First-principles data

At the r2SCAN with HSE06 band edges level, a sulfur-on-zinc antisite in Zn4SeS3 in R3m (Wyckoff position 3a at (0, 0, 0.5), chemical potentials most favourable to the defect) (remark: further charges may be stable) shows a formation energy at the VBM for charge state +2 of 2.87 eV, a formation energy at the VBM for charge state +1 of 2.52 eV, a formation energy at the VBM for charge state 0 of 2.85 eV, a formation energy at the VBM for charge state -1 of 4.31 eV and a formation energy at the VBM for charge state -2 of 5.97 eV.